Simulation summary

r²SCAN gives O2 Rb1 Sb1 in C2/c a cell volume of 337.4 Å³, a number of formula units Z of 4 and a volume per atom of 21.09 Å³.

PET-OMATPES (a learned potential that was trained on r²SCAN), at its own relaxed structure and not DFT's predicts that I1 Na1 in Fm-3m has a unit cell volume (Z = 4) of 267.8 Å³.